Crystal & Space group & Theory & Constant-volume heat capacity at 50 K [J/(mol K)] & Constant-volume heat capacity at 100 K [J/(mol K)] & Constant-volume heat capacity at 200 K [J/(mol K)] & Constant-volume heat capacity at 298 K [J/(mol K)] & Constant-volume heat capacity at 600 K [J/(mol K)] & Constant-volume heat capacity at 1000 K [J/(mol K)] \\
\hline
AuNiAgF6 & P-31c & r²SCAN+U & 54.0 & 111.6 & 176.4 & 199.8 & 217.8 & 222.3 \\